When monoclinic Ni8Ir2Ga [No. 12] is calculated with r2SCAN+SOC, the spin-only magnetisation is 0.50 T.
When trigonal Rb3SrMg2F9 [No. 164] is calculated with r2SCAN meta-GGA, the m_e* is 0.49 m₀.
We ran r2SCAN+rVV10 with HSE06 band edges on rhombohedral RbHoS2(11-20)/tetragonal Bi2O2Se(101) (remark: 4f levels left out) and found that its valence-band offset (RbHoS2 minus Bi2O2Se) is 0.242 eV and its conduction-band offset (RbHoS2 minus Bi2O2Se) is 2.45 eV.
When tetragonal Hf4CrZn3 [No. 123] is calculated with r2SCAN meta-GGA, the Drude plasma energy ħΩ_p is 2.75 eV, the rms band velocity at the Fermi level is 3.20 ×10⁵ m/s, the ρλ is 22.9 ×10⁻¹⁶ Ω m², the lowest plasma frequency ω_p is 1.47 eV, the maximum plasma frequency is 3.21 eV and the ρ_0λ along the best axis is 17.3 ×10⁻¹⁶ Ω m².
We ran r2SCAN meta-GGA on tetragonal Zr2CoH5 [No. 130] and found that its elastic stiffness constant C11 is 239 GPa, its elastic stiffness constant C12 is 87.8 GPa, its elastic stiffness constant C13 is 101 GPa, its elastic stiffness constant C33 is 239 GPa, its elastic stiffness constant C44 is 88.4 GPa and its elastic stiffness constant C66 is 66.9 GPa.
We ran HISS on U2CuNiP4 [P-4m2] (1 + 1 superlattice) and found that its near-Fermi-level density of states (DOS, window half-width ≈ 0.4 eV) is 0.141 states/eV per atom, its spin polarization near the Fermi level is 14.39 % and its largest on-site spin moment is 1.843 μ_B.
When glassy Sn-Zn-W-In-O (cation ratio Sn:Zn:W:In = 45:23:20:12) is calculated with r2SCAN with HSE06's shift (remark: a learned potential made the glass), the computed optical band gap E_g from the Tauc plot is 3.287 eV and the n at 633 nm is 2.068.
When rhombohedral Cs2ClF [No. 166] is calculated with r2SCAN+rVV10, the E_above_hull is 43 meV per atom, the E_coh per atom is 3.53 eV per atom and the calculated density is 4.05 g/cc.
We ran EAM (force field) on orthorhombic NiPd3Au3Al [No. 40] (remark: doubtful: it relaxed to a cell whose proportions differ from the given one's by over 8%) and found that its transverse elastic wave velocity in the polycrystal is 1.706 km/s and its θ_D from elastic constants is 230.5 K.
When the neutral point defect Se_{i} in triclinic CdZn7SeTe7 [No. 1] (periodic cell with 32 atoms) is calculated with evGW0@r2SCAN, the computed largest E_g near the Fermi energy is 1.671 eV and the computed HOMO-LUMO gap is 1.671 eV.
We ran r2SCAN+rVV10 on triclinic C10H22Cl2CuN2O8S2 [No. 2] and found that its number of electrons in occupied 3p states per Cl atom is 1.4 and its band center ε_3p − E_VBM of occupied Cl states is -9.11 eV.
We ran r2SCAN meta-GGA on monoclinic ErScO2Te [No. 11] and found that its m_e* is 0.79 m₀.
When cubic Cu3VS4(100)/hexagonal MgTe(11-20) is calculated with r2SCAN+rVV10 with HSE06 band edges, the valence-band offset (Cu3VS4 minus MgTe) is -0.09 eV and the conduction-band offset (Cu3VS4 minus MgTe) is -1.21 eV.
When MgB12C2 [Imma] (at 600 K) is calculated with r2SCAN meta-GGA, the ω at 50% κ_ph accumulation is 188 cm^-1 and the ω at 90% κ_ph accumulation is 544 cm^-1.
We ran r2SCAN with HSE06 band edges on O vacancy in Cu2MoO4 [Fddd] and found that its ε(−/0) − E_v is 1.86 eV, its E_c − ε(−/0) is 0.68 eV, its ε(2−/−) − E_v is 2.46 eV and its E_c − ε(2−/−) is 0.08 eV.
When tetragonal CaBiFe2O6 [No. 107] is calculated with HSE06 hybrid DFT, the largest sphere-integrated Fe moment magnitude is 3.58 μ_B.